Calculated properties

Calculations on Ag2CdGeTe2Se2 (C2) with r2SCAN+rVV10 yield an elastic modulus c46 of -0.9 GPa.